{"formula": "NaBaP", "sg": "F-43m", "xc": "BLYP", "conventional cell volume [Å³]": 416.9, "number of formula units Z": 4, "volume per atom [Å³]": 34.74}
{"formula": "monoclinic Ba4Br4Si", "sg": "C2/m, no. 12", "xc": "r2SCAN+rVV10", "cell volume (Z = 2) [Å³]": 683.8}
{"formula": "hexagonal NaRb2Te4Tl", "sg": "P-6m2, no. 187", "xc": "r2SCAN+rVV10", "conventional cell volume [Å³]": 333.0, "number of atoms in the cell": 8}
{"formula": "zinc-blende SiSn", "xc": "GGA-PBE", "unit-cell volume [Å³]": 223.3, "number of formula units Z": 4}
{"formula": "orthorhombic Al2Mg2Tm3", "sg": "Cmmm, no. 65", "xc": "r²SCAN", "volume of the unit cell [Å³]": 333.8, "number of atoms in the cell": 14}
{"formula": "tetragonal BNi4P", "sg": "P4/mmm, no. 123", "xc": "LDA", "volume of the conventional unit cell (Z = 1) [Å³]": 61.07}
{"formula": "Au2SnBi2", "sg": "P21/m", "xc": "SG4", "unit cell volume (Z = 2) [Å³]": 257.4}
{"formula": "MgPt4AgSb", "sg": "P4/mmm", "xc": "GGA-PBEsol", "cell volume V (Z = 1) [Å³]": 118.7, "volume per atom [Å³]": 16.96}